Computed values

According to r²SCAN+rVV10, Ca3Pd2Bi3 [Cmcm] has an energy above the hull (EAH) of 24 meV atom⁻¹, a crystal binding energy relative to isolated atoms of 3.72 eV per atom, an electronic density of states at the Fermi level N(EF) of 0.31 per eV per atom, a bare Sommerfeld coefficient of 5.84 mJ/(mol K²), a ρ of 7.68 g/cm³ and a ΔHf (incl. SOC) of -0.805 eV per atom.
At the DFT-r2SCAN level, Cu4Au3In [Pmma] shows an energy above the hull (EAH) of 44 meV atom⁻¹, a crystal binding energy relative to isolated atoms of 3.59 eV per atom, an electronic density of states at the Fermi level N(EF) of 0.28 per eV per atom, a bare Sommerfeld coefficient of 5.28 mJ/(mol K²), a ρ of 13.34 g/cm³ and a ΔHf (incl. SOC) of -0.070 eV per atom.
At the DFT-r2SCAN level, Pd4InBi [C2/m] shows an energy above the hull (EAH) of 87 meV atom⁻¹, a crystal binding energy relative to isolated atoms of 3.86 eV per atom, an electronic density of states at the Fermi level N(EF) of 0.41 per eV per atom, a bare Sommerfeld coefficient of 5.76 mJ/(mol K²), a ρ of 11.73 g/cm³ and a ΔHf (incl. SOC) of -0.314 eV per atom.
According to r²SCAN+rVV10, EuCl4 [C2/m] has an energy above the hull (EAH) of 112 meV atom⁻¹, a crystal binding energy relative to isolated atoms of 3.37 eV per atom, an electronic density of states at the Fermi level N(EF) of 0.81 per eV per atom, a bare Sommerfeld coefficient of 9.60 mJ/(mol K²) and a ρ of 3.04 g/cm³.